Calculated properties

| Formula | Symmetry | Theory | Remark | Magnetic moment [μB/atom] |
|---|---|---|---|---|
| TiH | P-42m | DFT-PBEsol | - | 0.00 |
| Ba2AgPH2 | P6_3/mmc | DFT-r2SCAN | - | 0.00 |
| TiReFeAl | F-43m | DFT-r2SCAN | - | 0.00 |
| TmHg2Zn | Fm-3m | DFT-r2SCAN | 4f moments left out | 0.00 |
| rock-salt yttrium monotelluride | - | DFT-r2SCAN | - | 0.00 |
| Mo2TeO8 | P-3m1 | r²SCAN+D4 | - | 0.00 |
| Fe2BrF5 | P4/nbm | r²SCAN+U+rVV10 | - | 0.00 |
| Ti2Au2Cd5 | I4/mmm | DFT-PBE | - | 0.00 |
| La2MgCoO6 | C2 | r²SCAN+U | - | 0.00 |
| Th2Al3C4 | P3m1 | DFT-PBE | - | 0.00 |
| K2Ra2V3F12 | P-3m1 | r²SCAN+rVV10 | the magnetic order is undecided | 0.00 |
| In2AlRhS6 | R3 | r²SCANh | - | 0.00 |
| LiRh6BP3 | P-6m2 | DFT-PBE | - | 0.00 |
| ordered Hf0.5Ti0.5Mo | Fm-3m | DFT-r2SCAN | - | 0.00 |
| Sr16Pb7TiO32 | P2/m | DFT-r2SCAN | - | 0.00 |
| spinel cadmium orthosilicate | - | DFT-HSE06 | - | 0.00 |
| LaSbTe | P4/nmm | r²SCAN+rVV10 | - | 0.00 |
| RbBr5 | P63/mmc | r²SCAN+rVV10 | - | 0.00 |
| Co2O(PO4) | Pnma | r²SCAN+U | - | 0.00 |
| ZrCo2Si2 | I4/mmm | DFT-r2SCAN | - | 0.00 |
| CsTa(BO3)2 | R3m | DFT-r2SCAN | - | 0.00 |
| Zr6Ti4Sb7 | P-31m | DFT-r2SCAN | the magnetic order is undecided | 0.00 |
| Mg2FeTiO6 | R3 | DFT-PBE | - | 0.20 |
| RbMgFeF6 | Ima2 | r²SCAN+U | - | 0.00 |